β-(Al0.375Ga0.625)2O3/β-Al1.25In0.25Ga0.5O3, strained to β-Al1.25In0.25Ga0.5O3 (001) | a dielectric-dependent hybrid + spin-orbit coupling (remark: this method failed a lab check: barrier for holes) | valence band offset (β-(Al0.375Ga0.625)2O3 relative to β-Al1.25In0.25Ga0.5O3): 0.146 eV
In0.1875Ga0.8125As0.875P0.125/Ge, strained to Ge (110) | HSE06 + spin-orbit coupling | valence band offset (In0.1875Ga0.8125As0.875P0.125 relative to Ge): -0.541 eV | theoretical bandgap of In0.1875Ga0.8125As0.875P0.125: 1.183 eV | theoretical bandgap of Ge: 0.716 eV